DFT results

Within HSE06 hybrid DFT, rock-salt ScN is found to have a theoretical Eg of 0.9 eV. Experimentally, it has a band gap of 0.9 eV. Within HSE06 hybrid DFT, Pd₂Si₅GeP₄ (space group P1) (-4.5% uniaxial strain along [010]) is found to have a theoretical Eg of 0.5 eV. Within HSE06 hybrid DFT, chalcopyrite SnMgAs₂ (space group I4̄2d) is found to have a theoretical Eg of 1.2 eV. Within r2SCAN+rVV10, Ga₅Pt₂ (space group R3̄m) is found to have a theoretical Eg of 0.0 eV.